formula  symmetry  method  result
FeMn3O7  R-3  PBE+U  unit-cell volume (hexagonal axes) 768.2 Å³; number of formula units Z 6
GaAl3P2NAs  Pm  r2SCAN  unit-cell volume (8 atoms) 144.8 Å³